Task: estimate the HISS result for Li3CeBi2 (No. 164) (-0.75% isotropic strain within the (10-10) plane).
Answer: calculated band gap 0.34 eV